DFT results

- Y₃La₂S₄ (No. 12): r2SCAN shear modulus 40.9 GPa, Young's modulus 104 GPa, Poisson ratio 0.27, density 5.02 g/cm³, hydrostatic bulk modulus 74.9 GPa, universal anisotropy index 0.68
- ZnNd₂BaS₅ (No. 140): r2SCAN electron Frohlich coupling 1.56, electron polaron binding 51 meV, electron polaron mass 0.63 m_e, hole Frohlich coupling 1.95, hole polaron binding 64 meV, hole polaron mass 1.1 m_e
- ZrTiO₄ (No. 12), under uniaxial strain of -3% in the [001] direction: PET-OMat-S (machine-learned potential) energy relative to the unstrained cell 6.067 meV/atom, uniaxial stress, positive in tension -4.681 GPa
- CrCaF₆ (No. 148), (0001) slab, outermost layer half a layer of Ca, subsurface 3 F: r²SCAN+U outer atoms move out from slab middle (Ca) -1.88 Å